Simulation summary

When tetragonal Gd₂NiSb₄ (P4̄m2, tetragonal) is calculated with r2SCAN+rVV10, the magnetic moment is 0.00 μB per formula unit.